PtAu14Zn (space group #38)
functional: DFT-r2SCAN
Pt-5d N(EF) per eV per Pt atom: 0.24
Au-5d N(EF) per eV per Au atom: 0.066
Zn-3d N(EF) per eV per Zn atom: 0.003

ScFe4Sn (space group #216)
functional: DFT-r2SCAN
Sc-3d N(EF) per eV per Sc atom: 1.03
Fe-3d N(EF) per eV per Fe atom: 1.15
Sn-5s N(EF) per eV per Sn atom: 0.050
Sn-5p N(EF) per eV per Sn atom: 0.73

V6IrPd (space group #200)
functional: DFT-r2SCAN
V-3d N(EF) per eV per V atom: 1.17
Ir-5d N(EF) per eV per Ir atom: 0.25
Pd-4d N(EF) per eV per Pd atom: 0.56

Rh2GeSi (space group #11)
functional: DFT-r2SCAN
Rh-4d N(EF) per eV per Rh atom: 0.52
Ge-4s N(EF) per eV per Ge atom: 0.046
Ge-4p N(EF) per eV per Ge atom: 0.26
Si-3p N(EF) per eV per Si atom: 0.18